tetradymite-type Bi₂Te₂Se was studied in r2SCAN+rVV10, where its thermal pressure slope ∂Pth/∂T along a at room temperature equals 1.5 MPa/K, its compressive thermal stress along b per unit temperature rise in a fixed cell at room temperature equals 1.5 MPa/K and its temperature derivative of thermal pressure in the c direction at room temperature equals 0.89 MPa/K.
Within r²SCAN, MnAl6 (Cmcm) is found to have a thermal pressure slope ∂Pth/∂T along a at room temperature of 4.1 MPa/K, a compressive thermal stress along b per unit temperature rise in a fixed cell at room temperature of 4.8 MPa/K and a temperature derivative of thermal pressure in the c direction at room temperature of 3.9 MPa/K.
Within r2SCAN+rVV10, hexagonal gallium telluride (P6₃/mmc) is found to have a thermal pressure slope ∂Pth/∂T along a at room temperature of 0.94 MPa/K, a compressive thermal stress along b per unit temperature rise in a fixed cell at room temperature of 0.94 MPa/K and a temperature derivative of thermal pressure in the c direction at room temperature of 0.58 MPa/K.
Within r2SCAN+rVV10, Cd5TeS4 (I-4m2) is found to have a thermal pressure slope ∂Pth/∂T along a at room temperature of 0.52 MPa/K, a compressive thermal stress along b per unit temperature rise in a fixed cell at room temperature of 0.52 MPa/K and a temperature derivative of thermal pressure in the c direction at room temperature of 0.49 MPa/K.
Ni3V2O8 (Cmce) was studied in r2SCAN+U, where its thermal pressure slope ∂Pth/∂T along a at room temperature equals 3.2 MPa/K, its compressive thermal stress along b per unit temperature rise in a fixed cell at room temperature equals 2.8 MPa/K and its temperature derivative of thermal pressure in the c direction at room temperature equals 2.8 MPa/K.
Within r²SCAN, Nb₅N₆ (P6₃/mcm) is found to have a thermal pressure slope ∂Pth/∂T along a at room temperature of 5.0 MPa/K, a compressive thermal stress along b per unit temperature rise in a fixed cell at room temperature of 5.0 MPa/K and a temperature derivative of thermal pressure in the c direction at room temperature of 5.4 MPa/K.
trigonal tellurium (P3₁21) was studied in r2SCAN+rVV10, where its thermal pressure slope ∂Pth/∂T along a at room temperature equals 1.2 MPa/K, its compressive thermal stress along b per unit temperature rise in a fixed cell at room temperature equals 1.2 MPa/K and its temperature derivative of thermal pressure in the c direction at room temperature equals 1.3 MPa/K.